r2SCAN run on monoclinic Ag4Pd (C2/m) finished: Pd 4d projected DOS at the Fermi level (states/eV per Pd atom) = 0.23, Ag 4d projected DOS at the Fermi level (states/eV per Ag atom) = 0.040